Mg2CdZn3O6 (P3m1) | DFT-PBE | cell volume (Z = 1) 156.4 Å³
Cu2B2S3Se (Pc, No. 7) | DFT-PBEsol | cell volume 231.9 Å³ | number of formula units Z 2
Co3SiGe (Cm) | DFT-PBEsol | cell volume 118.3 Å³ | number of formula units Z 2 | volume per atom 11.83 Å³
LiTi2C (R-3m, No. 166) | DFT-r2SCAN | cell volume (hexagonal axes) 183.9 Å³ | number of atoms in the cell 12
HfSnSe2Te2 (C2/m) | HSE06+D3(BJ) | cell volume 315.4 Å³ | number of atoms in the cell 12 | volume per atom 26.28 Å³
Ag2CdSnTeS2Se (Cm, No. 8) | DFT-HSE06 | cell volume (Z = 2) 443.8 Å³
Mg2Y6Ga3Si (I4mm, No. 107) | SevenNet-l3i5 (machine-learned potential) | cell volume (24 atoms) 581.6 Å³
hcp Sc (P63/mmc) | PBE+D3 | cell volume 46.92 Å³ | number of atoms in the cell 2
ZrTa2Co9 (R-3m, No. 166) | DFT-r2SCAN | cell volume (hexagonal axes) 459.4 Å³ | number of formula units Z 3
InAl3Sb4 (R3m, No. 160) | SCAN+rVV10 | cell volume (hexagonal axes) 730.3 Å³ | number of formula units Z 3
Sr2ZrPbO6 (Pmm2, No. 25) | SevenNet-l3i5 (machine-learned potential) | cell volume 154.5 Å³ | number of formula units Z 1
Mg6Te5Se (C2/m, No. 12) | LAK | cell volume 624.8 Å³ | number of formula units Z 2
Sc4SiS2 (Cmcm, No. 63) | DFT-r2SCAN | cell volume 539.8 Å³ | number of formula units Z 4
Fr2RbH3 (I4/mmm, No. 139) | r2SCAN+rVV10 | cell volume 368.5 Å³ | number of formula units Z 2
Ti3CoSi4 (Pm, No. 6) | DFT-PBE | cell volume 113.7 Å³ | number of formula units Z 1 | volume per atom 14.21 Å³
CaPtAuAl5 (Imm2, No. 44) | DFT-r2SCAN | cell volume 296.6 Å³ | number of atoms in the cell 16 | volume per atom 18.54 Å³
Ni3Pt (I4/mmm, No. 139) | DFT-r2SCAN | cell volume (8 atoms) 94.96 Å³
AlGaP2 (P-4m2) | GFN1-xTB (tight binding) | cell volume 87.64 Å³ | number of atoms in the cell 4
Pb7SnS8 (Fm-3m, No. 225) | SOGGA | cell volume 1605 Å³ | number of formula units Z 4
TiTaRuPt (Pmmm) | DFT-PBEsol | cell volume 60.90 Å³ | number of formula units Z 1
Ba4LaIn2HfO10 (P4/mmm, No. 123) | DFT-r2SCAN | cell volume (Z = 1) 302.0 Å³
ordered Ba0.75Sr0.25O (R3m, No. 160) | r2SCAN0 | cell volume (hexagonal axes, 24 atoms) 483.4 Å³
rutile tin dioxide | revTPSS | cell volume (6 atoms) 73.92 Å³
Li2ZnGeTe4 (I-4, No. 82) | SCAN+rVV10 | cell volume (16 atoms) 468.5 Å³ | volume per atom 29.28 Å³
chalcopyrite lithium indium telluride (I-42d, No. 122) | r2SCAN+rVV10 | cell volume (16 atoms) 522.6 Å³ | volume per atom 32.66 Å³
Y2Ga2AlN5 (I-4m2, No. 119) | DFT-PBE | cell volume (20 atoms) 281.4 Å³ | volume per atom 14.07 Å³
TlPm2I2 (R-3m, No. 166) | rev-vdW-DF2 | cell volume (hexagonal axes, Z = 3) 528.0 Å³ | volume per atom 35.20 Å³
Ag2HgSnSe2S2 (Fmm2, No. 42) | r2SCAN+rVV10 | cell volume (Z = 4) 829.4 Å³
GaAl2N3 (P3m1, No. 156) | MACE-MPA-0 (machine-learned potential) | cell volume 65.97 Å³ | number of atoms in the cell 6
Ru4GeSi3 (R3) | DFT-r2SCAN | cell volume (hexagonal axes) 321.6 Å³ | number of formula units Z 3
TiCr3Al2C2 (P3m1) | DFT-r2SCAN | cell volume (Z = 1) 94.88 Å³
Li2NaTa3O9 (P-3m1) | r2SCAN+D3(BJ)-ATM | cell volume (15 atoms) 183.1 Å³